DFT results

Sr2CoScPO3 in No. 129 was studied in DFT (r2SCAN), where its quadrupole coupling size (Sc) equals 36.1 MHz and its highest NQR line (Sc) equals 7.74 MHz.

LaRhBi in No. 189 was studied in DFT (r2SCAN), where its quadrupole coupling size (Bi) equals 267 MHz and its highest NQR line (Bi) equals 44.1 MHz.